Al1 Fe2 O7 Sr2 Y1 [Ima2]
functional: PBEsol+DMFT at 600 K with no U on the anions
photon energy at α = 5 × 10⁴ cm⁻¹ for an insulator in DMFT: 3.0 eV
DMFT absorption coefficient at 633 nm: 1.0 per μm
reflectivity at 633 nm (DMFT): 13 %
PM-state gap in the DMFT optical-response calculation: 1.0 eV
DMFT solar absorptance of a 200 nm film: 22 %